Simulation summary

At the r2SCAN+rVV10 level, monoclinic Al$_{2}$Cl$_{8}$Mg (space group #15) shows an energy above the convex hull of 20 meV per atom, an atomization energy per atom of 3.74 eV per atom and a crystal density of 2.16 g/cm³.
At the r2SCAN level, Rb2CeW3O12 (space group R-3m) shows an energy above the convex hull of 64 meV per atom, an atomization energy per atom of 6.07 eV per atom, a crystal density of 5.95 g/cm³ and a formation enthalpy with spin-orbit coupling of -2.532 eV per atom.
According to r2SCAN, orthorhombic CaCuGdSSe$_{2}$ (space group #63) has an energy above the convex hull of 8 meV per atom, an atomization energy per atom of 4.77 eV per atom and a crystal density of 5.57 g/cm³.
At the r2SCAN level, tetragonal K$_{3}$NiO$_{2}$ (space group #92) shows an energy above the convex hull of 0.0 meV per atom, an atomization energy per atom of 3.31 eV per atom and a crystal density of 2.77 g/cm³.
At the r2SCAN+rVV10 level, monoclinic C$_{3}$H$_{7}$N$_{3}$O$_{5}$ (space group #15) shows an energy above the convex hull of 24 meV per atom, an atomization energy per atom of 4.61 eV per atom and a crystal density of 1.81 g/cm³.
According to r2SCAN+rVV10, monoclinic Ca$_{6}$Se$_{5}$ (space group #12) has an energy above the convex hull of 50 meV per atom, an atomization energy per atom of 4.51 eV per atom and a crystal density of 3.47 g/cm³.
At the r2SCAN level, hexagonal As$_{2}$CaO$_{6}$ (space group #193) shows an energy above the convex hull of 6 meV per atom, an atomization energy per atom of 4.69 eV per atom and a crystal density of 4.57 g/cm³.